Calculated properties

orthorhombic Li₂CuO₂(103) surface (Immm), Li termination above O by r2SCAN => theoretical Eg,surf 0.59 eV
NiHfF6 (Fm-3m), (100) surface, ending in half a plane of F over NiHfF4 by r²SCAN+U => theoretical Eg,surf 4.60 eV
Sr2SnS4 (Ama2), (100) surface, ending in half a plane of Sr over S by r²SCAN+rVV10 => theoretical Eg,surf 2.72 eV